Q: What does r2SCAN+rVV10 give for monoclinic SnGe2As3 in C2/m?
A: The unit cell volume is 603.1 Å³ and the number of formula units Z is 4.

Q: What does PET-OMat-S (machine-learned potential) give for GdPdSb2 in P4/nmm?
A: The cell volume (8 atoms) is 192.0 Å³.

Task: estimate the PBEsol result for trigonal Cd2MgSe3 in P3m1.
Answer: volume of the conventional unit cell 164.3 Å³ and number of formula units Z 1

Task: estimate the MACE-MPA-0 (machine-learned potential) result for pre-perovskite lead(II) titanate in I4/m.
Answer: cell volume V (40 atoms) 616.4 Å³

Q: What does r2SCAN+rVV10 give for MoO3 in P21?
A: The unit cell volume is 108.4 Å³ and the number of atoms in the cell is 8.

Q: What does LDA give for h-boron nitride?
A: The cell volume (4 atoms) is 35.02 Å³.

Q: What does r²SCAN give for monoclinic BaBiZnF7 in P2_1/c?
A: The unit cell volume is 591.6 Å³ and the number of formula units Z is 4.

Task: estimate the LDA result for monoclinic CaAu2P in Cm.
Answer: unit cell volume (Z = 2) 166.0 Å³ and volume per atom 20.75 Å³

Q: What does MACE-MPA-0 (machine-learned potential) give for trigonal Ag5HgSbO6 in P-31c?
A: The cell volume is 395.0 Å³, the number of atoms in the cell is 26 and the volume per atom is 15.19 Å³.

Q: What does r²SCAN give for tetragonal NbV4Ir5 in P4/mmm?
A: The conventional cell volume is 141.5 Å³ and the number of atoms in the cell is 10.

Task: estimate the r2SCAN+rVV10 result for Tl2BaTe2 in P-3m1.
Answer: cell volume V (Z = 1) 200.5 Å³

Task: estimate the r²SCAN result for orthorhombic zinc tin nitride in Pca2_1.
Answer: unit cell volume (Z = 4) 218.5 Å³

Task: estimate the PBEsol result for cubic ZrPdSn in F-43m.
Answer: conventional cell volume (12 atoms) 251.3 Å³ and volume per atom 20.94 Å³

Q: What does SevenNet-0 (machine-learned potential) give for tetragonal In4GaP5 in I-4m2?
A: The conventional cell volume is 504.2 Å³ and the number of formula units Z is 2.

Q: What does r²SCAN give for rhombohedral ordered Mg0.4Cd0.6Se in R3m?
A: The unit-cell volume (hexagonal axes, 30 atoms) is 834.3 Å³ and the volume per atom is 27.81 Å³.

Task: estimate the r²SCAN result for orthorhombic SrTiSi2O7 in Cmcm.
Answer: unit cell volume 548.1 Å³, number of formula units Z 4 and volume per atom 12.46 Å³

Task: estimate the r2SCAN+rVV10 result for monoclinic Ca3AsP in P2_1/c.
Answer: unit cell volume 527.2 Å³ and number of atoms in the cell 20

Task: estimate the r²SCAN result for monoclinic Ta4WTi2C7 in Cm.
Answer: cell volume V 301.9 Å³, number of formula units Z 2 and volume per atom 10.78 Å³

Task: estimate the r²SCAN result for tetragonal Zr3Ga2 in P4/mbm.
Answer: volume of the unit cell (Z = 2) 199.9 Å³ and volume per atom 19.99 Å³

Q: What does LDA give for 1T-HfSe2 in P-3m1?
A: The volume of the conventional unit cell is 68.93 Å³ and the number of formula units Z is 1.

Task: estimate the SOGGA result for monoclinic Al3GaS4Te2 in Cm.
Answer: cell volume 491.8 Å³ and number of formula units Z 2

Task: estimate the r²SCAN result for orthorhombic Cu14ZnGe in Amm2.
Answer: unit cell volume (32 atoms) 377.6 Å³

Task: estimate the HSE06 result for tetragonal Ni2PdZn3 in P4/mmm.
Answer: cell volume (Z = 1) 75.65 Å³ and volume per atom 12.61 Å³

Q: What does r2SCAN+U give for orthorhombic gallium orthovanadate in C222_1?
A: The conventional cell volume (Z = 4) is 435.6 Å³.